Within PET-OMat-S (machine-learned potential), Lu3Sc5Te (P-62m) is found to have a unit cell volume of 233.5 Å³ and a number of atoms in the cell of 9.
Within r2SCAN+rVV10, Rb1 S3 Tl5 (Cm, no. 8) is found to have a cell volume of 549.0 Å³, a number of atoms in the cell of 18 and a volume per atom of 30.50 Å³.
Ti4 V1 W4 (I4/mmm, no. 139) was studied in r²SCAN, where its cell volume equals 286.0 Å³ and its number of formula units Z equals 2.
Within r²SCAN, Rh2Ni2Mg3In (Fmmm) is found to have a cell volume of 467.5 Å³, a number of atoms in the cell of 32 and a volume per atom of 14.61 Å³.
Within r²SCAN, GST-124 (GeSb<sub>2</sub>Te<sub>4</sub>) (I-4m2, no. 119) is found to have a cell volume V (14 atoms) of 445.0 Å³.
Be2 Cu2 O5 (Pm, no. 6) was studied in r²SCAN, where its volume of the unit cell (9 atoms) equals 94.68 Å³.
Within rev-vdW-DF2, orthophosphoric acid (H<sub>3</sub>PO<sub>4</sub>) (Cm, no. 8) is found to have a volume of the unit cell of 146.5 Å³ and a number of atoms in the cell of 16.
Within GGA-PBE, Gd3GaS6 (Pnnm) is found to have a conventional cell volume of 433.4 Å³, a number of formula units Z of 2 and a volume per atom of 21.67 Å³.
Within r²SCAN, Nb2SnC MAX phase (P63/mmc) is found to have a unit cell volume of 127.2 Å³, a number of atoms in the cell of 8 and a volume per atom of 15.90 Å³.
Within vdW-DF-cx, N1 Na1 Sn1 (P6<sub>3</sub>mc, no. 186) is found to have a unit cell volume (Z = 2) of 106.2 Å³.
Within r²SCAN, Ir4HgGa3 (P4/mmm) is found to have a cell volume (Z = 1) of 118.5 Å³ and a volume per atom of 14.81 Å³.
F6 Hg1 Mg1 Na2 (R3, no. 146) was studied in SCAN+rVV10, where its unit-cell volume (hexagonal axes) equals 386.9 Å³ and its number of formula units Z equals 3.